Simulation summary

Nb (110) deposited on HfC (001) was studied in r²SCAN+rVV10, where its W$_{sep}$ equals 3.28 J/m^2, its work of adhesion W$_{ad}$ (at most 2γ_metal) equals 3.28 J/m^2, its Young contact angle θ$_Y$ equals 71.1 ° and its interface distance d$_{int}$ equals 1.96 angstrom. YSi$_2$ (001) (I4$_1$/amd) grown on LiGa (100) (Fd$\bar{3}$m) was studied in r²SCAN+rVV10, where its W$_{sep}$ equals 1.68 J/m^2, its shortest nearest-neighbour distance across the interface equals 2.39 angstrom and its contact potential difference Φ(YSi$_2$) − Φ(LiGa) equals 0.78 eV. W$_5$Si$_3$ (110) (I4/mcm) grown on HfO$_2$ (10$\bar{1}$) (P2$_1$/c) was studied in r²SCAN+rVV10 (remark: this method failed a lab check: work of separation), where its W$_{sep}$ equals 2.09 J/m^2. Os (0001) deposited on baddeleyite-structured ZrO$_2$ ($\bar{1}$11) was studied in r²SCAN+rVV10 (remark: this method failed a lab check: a work of adhesion's change between two substrates), where its W$_{sep}$ equals 1.55 J/m^2, its work of adhesion W$_{ad}$ (at most 2γ_metal) equals 1.55 J/m^2 and its Young contact angle θ$_Y$ equals 125 °.